glassy Si₀.₇₇B₀.₂₃O₀.₇₉N₀.₇₃
functional: r2SCAN+rVV10
remark: a learned potential made the glass
phonon heat capacity C_v(500 K) in the harmonic approximation: 1.01 J/g·K
phonon heat capacity C_v(600 K) in the harmonic approximation: 1.09 J/g·K

melt-quenched amorphous Co₅₀Fe₂₁Zr₁₇Nb₁₂ (at.%)
functional: DFT (r2SCAN)
remark: a learned potential made the glass
phonon heat capacity C_v(100 K) in the harmonic approximation: 0.224 J/g·K
phonon heat capacity C_v(150 K) in the harmonic approximation: 0.288 J/g·K
phonon heat capacity C_v(200 K) in the harmonic approximation: 0.319 J/g·K
phonon heat capacity C_v(250 K) in the harmonic approximation: 0.335 J/g·K
phonon heat capacity C_v(300 K) in the harmonic approximation: 0.344 J/g·K
phonon heat capacity C_v(400 K) in the harmonic approximation: 0.354 J/g·K

glassy Sb₄₄Se₅₆ (at.%)
functional: r2SCAN+rVV10
remark: a learned potential made the glass
phonon heat capacity C_v(500 K) in the harmonic approximation: 0.252 J/g·K
phonon heat capacity C_v(600 K) in the harmonic approximation: 0.253 J/g·K

amorphous Si81Zr10B9 oxynitride with 16% N
functional: r2SCAN+rVV10
remark: a learned potential made the glass
phonon heat capacity C_v(100 K) in the harmonic approximation: 0.236 J/g·K
phonon heat capacity C_v(150 K) in the harmonic approximation: 0.375 J/g·K
phonon heat capacity C_v(200 K) in the harmonic approximation: 0.494 J/g·K
phonon heat capacity C_v(250 K) in the harmonic approximation: 0.595 J/g·K
phonon heat capacity C_v(300 K) in the harmonic approximation: 0.679 J/g·K
phonon heat capacity C_v(400 K) in the harmonic approximation: 0.808 J/g·K

amorphous W56N39Pd5
functional: DFT (r2SCAN)
remark: a learned potential made the glass
phonon heat capacity C_v(100 K) in the harmonic approximation: 0.100 J/g·K
phonon heat capacity C_v(150 K) in the harmonic approximation: 0.130 J/g·K
phonon heat capacity C_v(200 K) in the harmonic approximation: 0.151 J/g·K
phonon heat capacity C_v(250 K) in the harmonic approximation: 0.167 J/g·K
phonon heat capacity C_v(300 K) in the harmonic approximation: 0.178 J/g·K
phonon heat capacity C_v(400 K) in the harmonic approximation: 0.193 J/g·K

glassy HfO₂–TiO₂ (94 mol% HfO₂, 6 mol% TiO₂)
functional: r2SCAN+rVV10
remark: a learned potential made the glass
phonon heat capacity C_v(500 K) in the harmonic approximation: 0.329 J/g·K
phonon heat capacity C_v(600 K) in the harmonic approximation: 0.340 J/g·K

glassy HfO₂–Sc₂O₃ (78.8 mol% HfO₂, 21.2 mol% Sc₂O₃)
functional: r2SCAN+rVV10
remark: a learned potential made the glass
phonon heat capacity C_v(100 K) in the harmonic approximation: 0.133 J/g·K
phonon heat capacity C_v(150 K) in the harmonic approximation: 0.204 J/g·K
phonon heat capacity C_v(200 K) in the harmonic approximation: 0.260 J/g·K
phonon heat capacity C_v(250 K) in the harmonic approximation: 0.302 J/g·K
phonon heat capacity C_v(300 K) in the harmonic approximation: 0.332 J/g·K
phonon heat capacity C_v(400 K) in the harmonic approximation: 0.370 J/g·K

melt-quenched amorphous Fe₇₀Mo₁₂B₁₈ (at.%)
functional: DFT (r2SCAN)
remark: a learned potential made the glass
phonon heat capacity C_v(100 K) in the harmonic approximation: 0.213 J/g·K
phonon heat capacity C_v(150 K) in the harmonic approximation: 0.303 J/g·K
phonon heat capacity C_v(200 K) in the harmonic approximation: 0.357 J/g·K
phonon heat capacity C_v(250 K) in the harmonic approximation: 0.390 J/g·K
phonon heat capacity C_v(300 K) in the harmonic approximation: 0.412 J/g·K
phonon heat capacity C_v(400 K) in the harmonic approximation: 0.436 J/g·K

glassy Ge₁₃Si₃₂Te₅₅ (at.%)
functional: r2SCAN+rVV10
remark: a learned potential made the glass
phonon heat capacity C_v(500 K) in the harmonic approximation: 0.273 J/g·K
phonon heat capacity C_v(600 K) in the harmonic approximation: 0.275 J/g·K

amorphous Ge48Se52
functional: r2SCAN+rVV10
remark: a learned potential made the glass
phonon heat capacity C_v(500 K) in the harmonic approximation: 0.323 J/g·K
phonon heat capacity C_v(600 K) in the harmonic approximation: 0.324 J/g·K

glassy Ge₃₉Sb₁₉Te₂₂Se₂₀ (at.%)
functional: r2SCAN+rVV10
remark: a learned potential made the glass
phonon heat capacity C_v(500 K) in the harmonic approximation: 0.258 J/g·K
phonon heat capacity C_v(600 K) in the harmonic approximation: 0.259 J/g·K

glassy ZnO–Ga₂O₃–WO₃ (66.7 mol% ZnO, 11.1 mol% Ga₂O₃, 22.2 mol% WO₃)
functional: r2SCAN+rVV10
remark: a learned potential made the glass
phonon heat capacity C_v(500 K) in the harmonic approximation: 0.489 J/g·K
phonon heat capacity C_v(600 K) in the harmonic approximation: 0.505 J/g·K